DFT results

1. Ta<sub>2</sub>TiO<sub>7</sub> in C2/c, #15: r²SCAN+rVV10 unit-cell volume (Z = 4) 452.4 Å³, volume per atom 11.31 Å³
2. Pt<sub>3</sub>NiMo<sub>2</sub> in Pmma, #51: r2SCAN unit cell volume 173.0 Å³, number of formula units Z 2